r²SCAN gives Heusler MgNi2In [No. 225] an unscreened Drude plasma energy of 6.63 eV, a ħω of the lowest plasmon of 13.74 eV, a localized surface plasmon resonance quality factor −ε1/ε2 at 633 nm of 0.48, a total solar absorptance of an opaque surface of 40 %, a daylight transmission at 10 nm thickness of 48 % and a ⟨ε2^inter⟩ (800–2500 nm) of 9.0.
r²SCAN gives Ca6Au5Sn [No. 71] a L* value of 84, an a* of 2, a yellowness (b*) of 33 and a chroma C* of 33.
MACE-MPA-0 (machine-learned potential) gives SrPbS2O8 [No. 164] a volume of 16.7 Å³ per atom.
r2SCAN+rVV10 gives BeBON [No. 187] a theoretical density of 2.37 g/cc, an energy relative to the most stable decomposition products of 125 meV/atom and an atomisation energy per atom of 6.53 eV atom⁻¹.
r²SCAN predicts that Au-site Li in blue gold (AuIn2) (1/8 substitution) has a density of states within about 0.4 eV of the Fermi energy of 0.310 states/eV per atom.
r²SCAN gives Hf2Pd3Zn [No. 99] a L* value of 72, an a* of -2, a yellowness (b*) of 1 and a chroma C* of 2.
r²SCAN gives BaGaON [Pca21] a max. EO coefficient rij of 2.76 pm/V, a maximum electro-optic figure of merit n³r of 28.1 pm/V and a maximum n³r/ε with ε along the applied field of 1.56 pm/V.
r2SCAN+rVV10 with HSE06 band edges gives Zr on Y's site in Y2TeSe2 [Immm] (remark: further charges may be stable) a transition level ε(0/+1) measured from the VBM of 1.69 eV and a transition level ε(0/+1) measured down from the CBM of 0.44 eV.
HSE predicts that CdPt5Sb [No. 123] has a C33 of 251.3 GPa, a C44 of 79.92 GPa, a Poisson's ratio νH in the Hill approximation of 0.354, a longitudinal sound velocity vl (polycrystalline) of 4.085 km s⁻¹, a transverse sound velocity vt of the polycrystalline aggregate of 1.943 km s⁻¹ and an elastic Debye temperature θD of 251.5 K.
r²SCAN gives VWRu2 [P4/mmm] an unscreened Drude plasma energy of 5.15 eV, a minimum unscreened plasma energy over polarizations of 3.59 eV, a total solar absorptance of an opaque surface of 35 %, a daylight transmission at 10 nm thickness of 10 %, a width of the photon-energy range with hyperbolic dispersion of 0.00 eV and a ⟨ε2^inter⟩ (800–2500 nm) of 48.
GGA-PBEsol predicts that ordered In0.8Al0.2N [No. 44] (+1.2% [010] uniaxial strain) has a lowest zone-center optical phonon frequency (negative if imaginary) of 79.81 1/cm.
r2SCAN+U predicts that Y2NiPdO6 [No. 12] has a theoretical band gap of 1.77 eV.
r²SCAN gives Ba3NiO4 [No. 167] a formation enthalpy of -2.37 eV atom⁻¹.
r2SCAN+rVV10 predicts that C7H12INO [P-1] has an effective mass of electrons of 7.40 m_e.
r²SCAN gives LiBiZnF6 [P-31c] a me* (∥ ab) of 0.73 m_e and an electron effective mass along [001] of 0.84 m_e.
r²SCAN gives Nb4CrRu3 [No. 123] an interband contribution to ε2 at 0.5 eV of 90, an interband contribution to ε2 at 0.75 eV of 46, an interband contribution to ε2 at 1 eV of 37, an interband contribution to ε2 at 1.25 eV of 35, an interband contribution to ε2 at 1.5 eV of 37 and an interband contribution to ε2 at 2 eV of 33.